DFT results

Within HSE06, Ho2Te4O11 [C2/c] (remark: 4f levels left out) is found to have a theoretical direct gap Eg^dir of 4.72 eV, a theoretical band gap including spin-orbit coupling of 4.60 eV and a theoretical smallest direct gap including spin–orbit coupling (SOC) of 4.69 eV. Within HSE06, (H5O2)(BF4) [P21/c] is found to have a theoretical direct gap Eg^dir of 9.22 eV and a theoretical band gap including spin-orbit coupling of 9.19 eV. EuSnF7 [P21/c] was studied in r2SCAN, where its theoretical direct gap Eg^dir equals 0.91 eV and its theoretical band gap including spin-orbit coupling equals 0.78 eV. ZnScCrS4 [Imma] was studied in HSE06, where its theoretical direct gap Eg^dir equals 2.03 eV. Within HSE06, Lu2SeS2 [C2/c] is found to have a theoretical direct gap Eg^dir of 3.47 eV and a theoretical band gap including spin-orbit coupling of 3.04 eV. Within r2SCANh, the lithium nickel oxide Li3Ni5O10 [P1] is found to have a theoretical direct gap Eg^dir of 1.48 eV, a D_calc of 4.82 g cm⁻³ and an energy relative to competing phases of 42 meV/atom. Within HSE06, Cu3TeS3Cl [R3m] is found to have a theoretical direct gap Eg^dir of 1.94 eV and a theoretical band gap including spin-orbit coupling of 1.72 eV. the lanthanum vanadium sulfide LaVS4 [P21/c] was studied in r2SCAN+rVV10, where its theoretical direct gap Eg^dir equals 1.28 eV. the cesium tin telluride Cs2SnTe4 [Pnma] was studied in HSE06, where its theoretical direct gap Eg^dir equals 1.25 eV. Within HSE06, intermetallic ScNbPd2Sn2 [Pmn21] is found to have a theoretical direct gap Eg^dir of 0.72 eV, a theoretical band gap including spin-orbit coupling of 0.56 eV and a theoretical smallest direct gap including spin–orbit coupling (SOC) of 0.69 eV. RbLaSi2Te2O12 [P-3] was studied in HSE06, where its theoretical direct gap Eg^dir equals 5.57 eV. Within HSE06, NaUO2Cl2 [Amm2] is found to have a theoretical direct gap Eg^dir of 3.73 eV. Within HSE06, Cs5AsSe4F2 [Amm2] is found to have a theoretical direct gap Eg^dir of 2.32 eV and a theoretical band gap including spin-orbit coupling of 2.30 eV. CsK2Na3Cl6 [C2/m] was studied in HSE06, where its theoretical direct gap Eg^dir equals 6.24 eV and its theoretical band gap including spin-orbit coupling equals 6.22 eV. Within HSE06, the gallium telluride Ga2Te3 [C2/m] is found to have a theoretical direct gap Eg^dir of 0.75 eV, a theoretical band gap including spin-orbit coupling of 0.70 eV and a theoretical smallest direct gap including spin–orbit coupling (SOC) of 0.80 eV. Measurements on Ga2Te3 (sphalerite, F-43m) find a band gap of 1.35 eV (298 K). Within HSE06, the bismuth palladium oxide BiPd2O4 [P-1] is found to have a theoretical direct gap Eg^dir of 0.53 eV, a theoretical band gap including spin-orbit coupling of 0.51 eV and a theoretical smallest direct gap including spin–orbit coupling (SOC) of 0.52 eV.